Q: What does DFT (r2SCAN) give for Ba2RhGa3 [P63/mmc]?
A: The E_form is -0.53 eV/atom.

Task: estimate the DFT (r2SCAN) result for Ca4Mg13Al12 [I-43m].
Answer: E_form -0.12 eV/atom

Task: estimate the OFR2 result for Mn5Pd [P-62m].
Answer: E_form 0.15 eV/atom

Q: What does DFT (r2SCAN) give for LaHf2N3 [P-3m1]?
A: The E_form is -1.85 eV/atom.

Q: What does hybrid DFT (HSE06) give for Ca3Al2Sb4 [Pnnm]?
A: The E_form is -0.80 eV/atom.

Q: What does r2SCAN+rVV10 give for C14H15Cl2N3Zn [P-1]?
A: The E_form is -0.15 eV/atom.

Task: estimate the hybrid DFT (HSE06) result for VTaSiC3 [P3m1] (remark: doubtful: it includes the strain energy of another functional's geometry).
Answer: E_form 0.04 eV/atom

Task: estimate the DFT (r2SCAN) result for Ba13Y6F43 [R3].
Answer: E_form -4.27 eV/atom

Q: What does DFT (PBEsol) give for NaAuCdS2 [P3m1]?
A: The E_form is -0.54 eV/atom.

Task: estimate the DFT (r2SCAN) result for Ti2NiPdCu2Ga2 [P-4m2].
Answer: E_form -0.46 eV/atom

Q: What does BLYP give for Cs2RhCl2Br4 [I4/mmm] (remark: doubtful: it includes the strain energy of another functional's geometry)?
A: The E_form is -1.31 eV/atom.

Task: estimate the DFT (r2SCAN) result for CaV4O11 [C2/m].
Answer: E_form -2.61 eV/atom